Computed values

Au2Ga2Al in P63/mmc / r2SCAN / conventional cell volume 185.3 Å³ / number of formula units Z 2
orthorhombic Ni2PtPd3Si3 in Amm2, orthorhombic / r2SCAN / conventional cell volume 241.9 Å³ / number of formula units Z 2
orthorhombic AlB2PAs2 in Imm2, orthorhombic / PET-MAD-S 1.6 (machine-learned potential) / conventional cell volume 188.2 Å³ / number of formula units Z 2
HoAu3Ga7 in R-3c / r2SCAN+rVV10 / conventional cell volume (hexagonal axes) 1177 Å³ / number of atoms in the cell 66